DFT results

compound, space group, theory, result
L21-TiNi2Al, -, PET-OMat-S (machine-learned potential), cell volume V (16 atoms) 204.0 Å³; volume per atom 12.75 Å³
orthorhombic Rb2Na2MgZn3As4, "Fmm2, #42", BEEF-vdW, unit cell volume (48 atoms) 1272 Å³; volume per atom 26.49 Å³
orthorhombic AgHg2InTe4, "Pmn21, #31", r²SCAN+rVV10, volume of the unit cell (16 atoms) 545.6 Å³; volume per atom 34.10 Å³
tetragonal CsRbCaCl2Br2, "I4mm, #107", PET-MAD-S 1.6 (machine-learned potential), volume of the conventional unit cell 512.7 Å³; number of formula units Z 2